Computed values

Crystal; Symmetry; System; Method; Remark; Energy of formation [eV per atom]
Rh₆PdPt intermetallic; Cmmm; -; LDA; doubtful: it includes the strain energy of another functional's geometry; 0.04
ordered Mg₀.₅Zn₁.₅CoSn₀.₅Si₀.₅; P3m1; 1:1 superlattice; AM05; doubtful: it includes the strain energy of another functional's geometry; -0.12